r2SCAN+rVV10 gives Pm-3n Nb3Ge(100) on P-3m1 Ta2C(0001) a work per unit area to separate the interface into two free surfaces of 4.88 J m⁻², a shortest nearest-neighbour distance across the interface of 2.73 angstrom and a contact potential of -0.95 eV.
r2SCAN+rVV10 predicts that P6/mmm HfB2(10-11) on Fm-3m MgO(100) (remark: this method failed a lab check: work of separation) has a work per unit area to separate the interface into two free surfaces of 1.23 J m⁻².